Ti₂Ru₃PtAl₂ (P4/mmm); PBEsol; resistivity ρ at 300 K: 21.3 uOhm cm
Sc₃PtAl₃Sn₂ (P-62m); r2SCAN (remark: metallic, and in good metals electrons carry most of the heat); Pugh's ratio B/G: 1.71; longitudinal sound velocity: 5.28 km/s; sound velocity vT (shear mode): 3.03 km/s; average sound velocity: 3.36 km/s; Debye temperature (ΘD): 372 K; lower limit of lattice thermal conductivity: 0.87 W/m-K
interface between GdSi and InP (110); r2SCAN with HSE06 band edges (remark: this method failed a lab check: a barrier's change between two contacts on one III–V crystal; this method failed a lab check: a barrier's change between two nitrides or other such compounds on Si or Ge; 4f levels left out); n-type Schottky barrier height: 0.131 eV; p-type Schottky barrier height: 1.21 eV
HfSnSi2O7 (C2), In on Sn's site; HSE06; charge-state transition level (+/-) referenced to the VBM: 2.28 eV; charge-state transition level (+/-) under the CBM: 1.88 eV
LiAc₂RhO₆ (C2/m); HSE06; calculated lowest direct bandgap: 1.17 eV
MnPd₅P (P4/mmm); PBEsol; compression modulus: 188 GPa
Mg₄Ag₅Ga₂ (P2/m); r2SCAN; bandwidth of hyperbolic dispersion: 0.00 eV; average imaginary part of the interband relative permittivity (800–2500 nm): 66
glassy O₆₆.₆₇Ti₃₃.₃₃, Fe interstitial, ⟨…⟩ over sites; HSE06 (remark: this method missed its lab check; a learned potential made the glass; only 1 of 6 sites gave a value); +1 → +2 charge transition level above the valence band top, atoms fixed in the relaxed structure of charge state +1: 2.27 eV; EC − Et, vertical transition +1 → +2: 2.00 eV
Ti₄Ir₅Al (P4/mmm); r2SCAN; DOS at EF: 1.05 per eV per atom
CrB-type TaB, n-type carriers; r2SCAN + SOC (remark: The undoped crystal's own electrons and holes change the coefficient by 10 μV/K or more up to 10²¹ per cm³ at 300 K, up to 10²¹ at 600 K and up to 10²¹ at 900 K, and the second set's often at heavier doping and lower temperature too. Those values hang on the overlap, and on giving electrons and holes the same relaxation time. r2SCAN can close a real gap. HSE06 gives these bands no gap); peak τ-scaled power factor σS²/τ at 300 K: 7.5 ×10¹⁰ W/(m K² s); peak τ-scaled power factor σS²/τ at 600 K: 26 ×10¹⁰ W/(m K² s); peak τ-scaled power factor σS²/τ at 900 K: 48 ×10¹⁰ W/(m K² s)
La4Ru3 (C2/m); r2SCAN; La 5d partial density of states at the Fermi level per eV per La atom: 0.37; La 4f partial density of states at the Fermi level per eV per La atom: 0.050; Ru 4d partial density of states at the Fermi level per eV per Ru atom: 0.46
K₄Ag₃F₁₀ (I4/mmm); HSE06; maximum magnitude of the atomic-sphere moment μ(Ag): 0.62 Bohr magnetons; maximum magnitude of the atomic-sphere moment μ(F): 0.12 Bohr magnetons
CsCO₃ (P2₁/c); r2SCAN; hole effective mass along b: 11 m_0; hole effective mass perpendicular to the bc plane: 16 m_0
Ba₃ThF₁₀ (Cmcm); r2SCAN; heat of formation: -4.30 eV/atom
Ca₄Pt₃ (10-11) surface (R-3m), slab thickness = 12.4 Å; PBEsol; workfunction: 2.63 eV
LaP₃O₉ (C222₁), mobile holes (h⁺); r2SCAN + SOC; Seebeck coefficient at 600 K and a carrier concentration of 1e+18 cm⁻³: 774 uV/K; Seebeck coefficient at 600 K and a carrier concentration of 1e+19 cm⁻³: 576 uV/K; Seebeck coefficient at 600 K and a carrier concentration of 1e+20 cm⁻³: 377 uV/K; Seebeck coefficient at 600 K and a carrier concentration of 1e+21 cm⁻³: 175 uV/K